Simulation summary

Task: estimate the PBEsol result for RbGaCl3 (C2/m, monoclinic).
Answer: mean electronic relative permittivity 2.673 and long-wavelength refractive index (mean over directions) 1.635

Q: What does r2SCAN+rVV10 give for Ba3GaSb (C2/m)?
A: The log moment slope with log volume is 0.71 and the hydrostatic bulk modulus is 21.1 GPa.

Task: estimate the HSE03 result for Ni2CuIn (P4/mmm, tetragonal).
Answer: lowest optical phonon at the zone centre (negative if imaginary) 124.5 cm⁻¹

Q: What does MS-B86bl give for BaAg2SiSe4 (I-42m, tetragonal) (under biaxial strain of +1.5% in the (001) plane)?
A: The energy relative to the unstrained cell is 2.422 meV/atom and the mean in-plane stress, positive in tension is 0.977 GPa.

Q: What does r2SCAN give for ordered Hf0.5Zr0.5C (R-3m, rhombohedral)?
A: The resistivity at 300 K (a) is 16 μΩ cm and the resistivity at 300 K (c) is 15 μΩ cm.

Task: estimate the r2SCAN result for SrNiCu2 (R-3m, rhombohedral).
Answer: reflectance (450 nm) 53 %, reflectance (550 nm) 54 %, reflectance (633 nm) 53 % and reflectance (650 nm) 52 %

Task: estimate the r2SCAN+SOC result for the MgIrZn(110) surface (I4mm, tetragonal) (17.8 Å thick film).
Answer: work function 4.41 eV

Q: What does HSE06+D3 give for NaAgTlGaPo4 (I-4, tetragonal)?
A: The calculated least direct gap is 0.09 eV, the density is 7.26 g/cm³ and the energy above competing phases is 181 meV/atom.

Q: What does r2SCAN+SOC give for AgScS2 (P-3m1) (remark: The undoped crystal's own electrons and holes change the coefficient by 10 μV/K or more up to 10¹⁸ per cm³ at 900 K, and the second set's often at heavier doping and lower temperature too. Those values hang on the gap, and on giving electrons and holes the same relaxation time. r2SCAN usually makes a gap too narrow. HSE06 gives these bands a gap of 1.91 eV)?
A: The undoped conductivity over relaxation time (600 K) is 5e-05 ×10¹⁸ per Ω m s and the undoped conductivity over relaxation time (900 K) is 0.0070 ×10¹⁸ per Ω m s.

Task: estimate the r2SCAN result for defect chalcopyrite HgIn2Te4 (I-4, tetragonal).
Answer: formation energy -0.41 eV per atom

Q: What does r2SCAN give for CuGaAl6 (P4/mmm, tetragonal)?
A: The resistivity times mean free path along worst axis is 6.92 ×10⁻¹⁶ Ω m².

Task: estimate the r2SCAN with HSE06 band edges result for a vacant nitrogen site in Mg2ZnN2 (I4/mmm, tetragonal) (in equilibrium with the competing phases the host would decompose into) (remark: further charges may be stable).
Answer: formation energy with Fermi level at valence band top (charge +3) -0.50 eV, formation energy with Fermi level at valence band top (charge +2) -0.55 eV, formation energy with Fermi level at valence band top (charge +1) -0.12 eV and formation energy with Fermi level at valence band top (charge 0) 1.17 eV

Task: estimate the r2SCAN result for YCo2Ga (R-3m, rhombohedral).
Answer: permittivity at 633 nm (ε1) -4.6 and permittivity at 633 nm (ε2) 20

Q: What does r2SCAN give for Sr2YbAmO6 (P2_1/c, monoclinic)?
A: The formation energy is -3.10 eV per atom.

Task: estimate the r2SCAN+rVV10 result for AgCuI2 (Pmn2_1, orthorhombic).
Answer: formation energy -0.20 eV per atom

Q: What does HSE06 give for Ga5NPAs3 (Cm) (at 4 GPa)?
A: The calculated band gap is 0.85 eV.

Q: What does r2SCAN+D3 give for MnSiO3 (P21/c) (remark: D3 may have made this false)?
A: The lattice constant a is 9.564 Å, the lattice constant b is 9.177 Å, the lattice constant c is 5.276 Å and the cell angle β is 103.05 degrees.

Task: estimate the optB86b-vdW result for Sc5Sn3 (P6_3/mcm, hexagonal).
Answer: formation energy -0.73 eV per atom

Q: What does r2SCAN+rVV10 give for CaYAuTe3 (P21/m)?
A: The electron effective mass is 0.35 electron masses.

Task: estimate the r2SCAN+rVV10 result for Co2B2O3Se3 (P3) (remark: the magnetic order is undecided).
Answer: magnetic moment 0.04 μB per atom

Q: What does r2SCAN give for Ba2InSn8 (P-1, triclinic)?
A: The resistivity times mean free path along worst axis is 53.4 ×10⁻¹⁶ Ω m².

Q: What does HSE06+SOC give for Sn2TeSe6 (C2/m, monoclinic)?
A: The undoped carriers of each sign (300 K) is 2.5e+14 per cm³, the undoped carriers of each sign (600 K) is 2.3e+17 per cm³ and the undoped carriers of each sign (900 K) is 3.1e+18 per cm³.

Task: estimate the r2SCAN result for CaLa2Ni2 (P4/mbm, tetragonal).
Answer: plasma frequency 3.08 eV, rms Fermi velocity 3.24 ×10⁵ m/s, resistivity times mean free path 17.8 ×10⁻¹⁶ Ω m², lowest plasma frequency 3.00 eV, highest plasma frequency 3.23 eV and resistivity times mean free path along best axis 16.4 ×10⁻¹⁶ Ω m²

Q: What does r2SCAN+rVV10 give for a-Ge0.05Se0.95 (remark: a learned potential made the glass; its conductivities tend to be high)?
A: The Cahill-Pohl minimum thermal conductivity at 300 K is 0.22 W/(m K), the Cahill-Pohl minimum thermal conductivity at high temperature is 0.23 W/(m K), the longitudinal speed of sound is 1.94 km/s and the transverse speed of sound is 1.03 km/s.

Task: estimate the r2SCAN result for In2TiO5 (Pnma, orthorhombic) (temperature: 600 K).
Answer: lattice thermal conductivity (a) 2.9 W/(m K), lattice thermal conductivity (b) 3.6 W/(m K) and lattice thermal conductivity (c) 2.6 W/(m K)

Task: estimate the HSE06 result for carbon replacing oxygen adjacent to copper in an interstitial position in baddeleyite-type HfO2 (remark: the host may rearrange around C_O–Cu_i(-3); a level of C_O–Cu_i may be missing).
Answer: binding energy (positive if they attract) (Fermi level at the conduction band's bottom) 0.58 eV

Task: estimate the r2SCAN result for Tl2CuAsO4 (P2_1, monoclinic).
Answer: elastic constant (C11) 30.4 GPa, elastic constant (C12) 14.2 GPa, elastic constant (C13) 16.9 GPa, elastic constant (C22) 32.0 GPa, elastic constant (C23) 19.8 GPa and elastic constant (C33) 34.5 GPa

Task: estimate the r2SCAN result for Ta2NbCN2 (Pm, monoclinic) (+1.5% [100]/[010] shear strain) (remark: without LO-TO splitting).
Answer: highest zone-center phonon 734 cm⁻¹

Q: What does r2SCAN give for Fe4CoPd3B4 (Amm2, orthorhombic) (constrained to the Fe4CoNi3B4 lattice)?
A: The mean distance to the nearest neighbour is 2.058 Å and the mean distance from the Pd site to its 15 nearest neighbours is 2.481 Å.

Task: estimate the PBEsol result for Ba2GeSiN4 (I-4, tetragonal).
Answer: electron effective mass 1.29 electron masses

Task: estimate the r2SCAN result for beta-NiAl.
Answer: highest phonon frequency 380 cm-1, mean phonon frequency 238 cm-1, Debye temperature of the mean phonon frequency 457 K, widest phonon gap 56 cm-1, zero point energy 44.3 meV/atom and isochoric specific heat at 298 K 0.516 J/(g K)

Task: estimate the HSE06 result for Co2MnNiB2 (Fmm2) (+0.75% shear strain between [001] and [100]).
Answer: calculated band gap 0.00 eV